{"compound": "Rb3RhH6", "space_group": "Fm-3m", "method": "HSEsol", "average electron effective mass [m0]": 0.52}
{"compound": "monoclinic Cu2MoO5", "space_group": "C2/m", "method": "r2SCAN+U+rVV10", "bulk elastic modulus [GPa]": 67}
{"compound": "Cs4HI2Br", "space_group": "P2/m", "method": "r2SCAN+rVV10 shifted to the HSE06 gap", "photon energy at which the direct absorption coefficient reaches 1 μm⁻¹ [eV]": 4.40, "computed optical absorption onset relative to Eg [eV]": 0.22, "photon energy at which the direct absorption coefficient reaches 10 μm⁻¹ [eV]": 4.59, "direct absorption coefficient at 589 nm [per μm]": 0.00, "ideal solar cell efficiency for a 0.5 μm thick absorber with direct absorption only [%]": 0.0}
{"compound": "Ta2Si on Si(111), with segregated Zn", "method": "r2SCAN with HSE06 band edges", "remark": "this method failed its lab check", "Schottky barrier to the conduction band [eV]": 0.54, "Schottky barrier to the valence band [eV]": 0.58}
{"compound": "ferroelectric LiO3Ta", "system": "-1.5% axial strain in the [0001] direction", "method": "r²SCAN", "mean ε_trans [%]": 0.442}
{"compound": "rhombohedral Ga2La2Se", "space_group": "R-3m", "method": "r2SCAN+rVV10", "remark": "metallic, and in good metals electrons carry most of the heat", "Pugh ratio (K/G)": 1.40, "speed of sound (longitudinal) [km s⁻¹]": 4.64, "shear-wave speed cs [km s⁻¹]": 2.80, "average sound velocity [km s⁻¹]": 3.10, "Debye temperature TD [K]": 313, "amorphous limit of the lattice thermal conductivity [W/m-K]": 0.66}
{"compound": "BiInO3(100) with an ilmenite-type CaSnO3(10-14) overlayer", "method": "r2SCAN+rVV10 with HSE06 band edges", "valence band offset (CaSnO3 relative to BiInO3) [eV]": -1.54}
{"compound": "triclinic Cl8RuS3", "space_group": "P-1", "method": "r2SCAN+rVV10", "main component Vzz of the EFG tensor at Ru [×10²¹ V/m²]": -5.97, "asymmetry parameter of the electric field gradient at Ru": 0.15, "magnitude of e²qQ/h at the Ru site [MHz]": 66.4, "highest ν_NQR(Ru) [MHz]": 19.8}
{"compound": "K2CuBr5", "space_group": "I4mm", "method": "r2SCAN+rVV10 shifted to the HSE06 gap", "computed optical absorption onset relative to Eg [eV]": 0.03, "photon energy at which the direct absorption coefficient reaches 10 μm⁻¹ [eV]": 0.88, "direct absorption coefficient at 589 nm [per μm]": 32, "ideal solar cell efficiency for a 0.5 μm thick absorber with direct absorption only [%]": 24.6}
{"compound": "La4Sb3Te", "space_group": "P2/c", "method": "r2SCAN+rVV10", "main component Vzz of the EFG tensor at Te [×10²¹ V/m²]": 0.72, "asymmetry parameter of the electric field gradient at Te": 0.61}
{"compound": "Bi2Al4O9", "space_group": "Pbam", "system": "Zr substituting for Bi, 1 in 4", "method": "r²SCAN", "substitution energy [eV]": -3.3}
{"compound": "RbRhNp2S4", "space_group": "Cmcm", "method": "r²SCAN", "average volume of rubidium atoms by Bader partitioning [Å³]": 25.4, "average volume of rhodium atoms by Bader partitioning [Å³]": 19.2, "average volume of neptunium atoms by Bader partitioning [Å³]": 20.3, "average volume of sulfur atoms by Bader partitioning [Å³]": 26.7}
{"compound": "tetragonal AlNiP4Si2", "space_group": "I-42m", "method": "r²SCAN", "bulk elastic modulus [GPa]": 107}
{"compound": "tetragonal Al2BaS4", "space_group": "P4/nbm", "method": "r2SCAN+rVV10", "mean on-site interatomic force constant (IFC) for Ba [N/m]": 68, "mean on-site interatomic force constant (IFC) for Al [N/m]": 218, "mean on-site interatomic force constant (IFC) for S [N/m]": 143}
{"compound": "AlB3As4", "space_group": "R3m", "method": "GFN1-xTB (tight binding)", "average DOS within approximately ±0.2 eV of the Fermi level [states/eV per atom]": 0.045}
{"compound": "ThCr2Si2", "space_group": "I4/mmm", "method": "r²SCAN", "main component Vzz of the EFG tensor at Th [×10²¹ V/m²]": -5.49, "asymmetry parameter of the electric field gradient at Th": 0.00, "magnitude of e²qQ/h at the Th site [MHz]": 413, "highest ν_NQR(Th) [MHz]": 124, "main component Vzz of the EFG tensor at Cr [×10²¹ V/m²]": 1.83, "asymmetry parameter of the electric field gradient at Cr": 0.00}